{"compound": "Pt3VLa2Ge4", "space_group": "No. 115", "method": "r²SCAN", "V-projected spin moment magnitude from a calculation with spin-orbit coupling [Bohr magnetons]": 2.11}
{"compound": "NpCa2Li3S6", "space_group": "No. 12", "method": "r²SCAN", "Np-projected spin moment magnitude from a calculation with spin-orbit coupling [Bohr magnetons]": 2.18}
{"compound": "PdIrFe2", "space_group": "No. 47", "method": "r²SCAN", "Fe-projected spin moment magnitude from a calculation with spin-orbit coupling [Bohr magnetons]": 3.28}
{"compound": "Ti5Pt4Au", "space_group": "P4/mmm", "method": "r²SCAN", "Ti-projected spin moment magnitude from a calculation with spin-orbit coupling [Bohr magnetons]": 0.66}
{"compound": "ULaCs2S4", "space_group": "No. 10", "method": "r2SCAN+rVV10", "U-projected spin moment magnitude from a calculation with spin-orbit coupling [Bohr magnetons]": 2.39, "net spin magnetisation including spin-orbit coupling [μB per formula unit]": 2.81}
{"compound": "TlCr2Br6", "space_group": "P-31m", "method": "r2SCAN+U+rVV10", "Cr-projected spin moment magnitude from a calculation with spin-orbit coupling [Bohr magnetons]": 3.29, "net spin magnetisation including spin-orbit coupling [μB per formula unit]": 7.00}
{"compound": "MnTaSi", "space_group": "No. 38", "method": "r²SCAN", "Mn-projected spin moment magnitude from a calculation with spin-orbit coupling [Bohr magnetons]": 2.55}
{"compound": "Pu3AgK2O12", "space_group": "No. 12", "method": "r²SCAN", "Pu-projected spin moment magnitude from a calculation with spin-orbit coupling [Bohr magnetons]": 0.95}
{"compound": "Pd2CoNiTe6", "space_group": "No. 146", "method": "r²SCAN", "Ni-projected spin moment magnitude from a calculation with spin-orbit coupling [Bohr magnetons]": 0.62, "Co-projected spin moment magnitude from a calculation with spin-orbit coupling [Bohr magnetons]": 1.09, "net spin magnetisation including spin-orbit coupling [μB per formula unit]": 1.42}
{"compound": "KCrOsO6", "space_group": "P312", "method": "r²SCAN", "Cr-projected spin moment magnitude from a calculation with spin-orbit coupling [Bohr magnetons]": 1.97}
{"compound": "Rh3Pu", "space_group": "No. 221", "method": "r²SCAN", "Pu-projected spin moment magnitude from a calculation with spin-orbit coupling [Bohr magnetons]": 3.75}
{"compound": "Np2NiCsS4", "space_group": "No. 63", "method": "r²SCAN", "Ni-projected spin moment magnitude from a calculation with spin-orbit coupling [Bohr magnetons]": 0.64, "Np-projected spin moment magnitude from a calculation with spin-orbit coupling [Bohr magnetons]": 3.37, "net spin magnetisation including spin-orbit coupling [μB per formula unit]": 6.75}
{"compound": "Sn6Co6Y", "space_group": "No. 71", "method": "r²SCAN", "Co-projected spin moment magnitude from a calculation with spin-orbit coupling [Bohr magnetons]": 1.43}
{"compound": "MnCa2TlCl8", "space_group": "No. 10", "method": "r2SCAN+U+rVV10", "Tl-projected spin moment magnitude from a calculation with spin-orbit coupling [Bohr magnetons]": 0.26, "Mn-projected spin moment magnitude from a calculation with spin-orbit coupling [Bohr magnetons]": 4.49}
{"compound": "Ba5CmO6", "space_group": "C2/m", "method": "r²SCAN", "absolute local spin moment on curium including SOC [Bohr magnetons]": 6.27}
{"compound": "NpBa2Cs3S6", "space_group": "No. 12", "method": "r2SCAN+rVV10", "Np-projected spin moment magnitude from a calculation with spin-orbit coupling [Bohr magnetons]": 2.20}
{"compound": "NaCsSbCl6", "space_group": "No. 149", "method": "r2SCAN+rVV10", "Sb-projected spin moment magnitude from a calculation with spin-orbit coupling [Bohr magnetons]": 0.19}
{"compound": "Am6NpO12", "space_group": "No. 148", "method": "r²SCAN", "Np-projected spin moment magnitude from a calculation with spin-orbit coupling [Bohr magnetons]": 1.46, "Am-projected spin moment magnitude from a calculation with spin-orbit coupling [Bohr magnetons]": 5.09, "net spin magnetisation including spin-orbit coupling [μB per formula unit]": 35.85}
{"compound": "PuRbGe2Cl8", "space_group": "No. 2", "method": "r2SCAN+rVV10", "Pu-projected spin moment magnitude from a calculation with spin-orbit coupling [Bohr magnetons]": 4.52, "net spin magnetisation including spin-orbit coupling [μB per formula unit]": 4.85}
{"compound": "PaTlKBr6", "space_group": "No. 163", "method": "r2SCAN+rVV10", "Pa-projected spin moment magnitude from a calculation with spin-orbit coupling [Bohr magnetons]": 0.90, "net spin magnetisation including spin-orbit coupling [μB per formula unit]": 0.93}
{"compound": "Ba4ScRe2O12", "space_group": "R-3m", "method": "r²SCAN", "Re-projected spin moment magnitude from a calculation with spin-orbit coupling [Bohr magnetons]": 0.19, "net spin magnetisation including spin-orbit coupling [μB per formula unit]": 0.93}